Computed values

HISS predicts that RuNi₃Cu₄ in Cmm2, no. 35 (remark: doubtful) has a unit cell volume (16 atoms) of 198.5 Å³.
DFT (PBEsol) predicts that Mn₄C₅ in I4/m, no. 87 has a unit-cell volume (18 atoms) of 149.0 Å³.
DFT (PBEsol) gives ScZrCuZn in P4/nmm, no. 129 a volume of the conventional unit cell (8 atoms) of 138.2 Å³ and a volume per atom of 17.27 Å³.
r²SCAN+rVV10 gives K₂LaYTe₄ in P2/m, no. 10 a cell volume of 293.6 Å³ and a number of formula units Z of 1.
DFT (PBE) predicts that Sm₄Fe₃Sn₈ in Pmm2, no. 25 has a unit cell volume (15 atoms) of 362.9 Å³.
DFT (r2SCAN) gives LiCa2Pt in Fm-3m a unit cell volume of 366.1 Å³, a number of formula units Z of 4 and a volume per atom of 22.88 Å³.
DFT (r2SCAN) gives Y(TeO₃)Cl in Pnma, no. 62 a cell volume V of 469.4 Å³, a number of atoms in the cell of 24 and a volume per atom of 19.56 Å³.
DFT (r2SCAN) predicts that Ti₂Mn₂H in Imma, no. 74 has a unit-cell volume (60 atoms) of 721.2 Å³.
MACE-MPA-0 (machine-learned potential) gives NbW3CN3 in Amm2 a volume of the conventional unit cell of 163.6 Å³ and a number of formula units Z of 2.
r²SCAN+rVV10 gives PbCd2I6 in R-3 a conventional cell volume (hexagonal axes, Z = 3) of 1029 Å³ and a volume per atom of 38.12 Å³.
DFT (r2SCAN) predicts that Fe₂CoIr in Fm3̄m, no. 225 has a volume of the unit cell (Z = 4) of 203.2 Å³.
DFT (PBE) gives KAg₃ in Pm3̄m, no. 221 a volume of the conventional unit cell of 92.97 Å³, a number of atoms in the cell of 4 and a volume per atom of 23.24 Å³.
r²SCAN+D3 gives hessite (Ag₂Te) a volume of the unit cell (12 atoms) of 268.9 Å³.
DFT (PBE) gives TaOs₂B in Pnma, no. 62 a volume of the conventional unit cell of 208.3 Å³ and a number of atoms in the cell of 16.
PET-OMat-S (machine-learned potential) predicts that InAl₂N₃ in Cmc2₁, no. 36 has a cell volume V (24 atoms) of 291.6 Å³.
DFT (r2SCAN) predicts that In₂Ge₂O₇ in Fd3̄m, no. 227 has a unit cell volume (Z = 8) of 923.1 Å³ and a volume per atom of 10.49 Å³.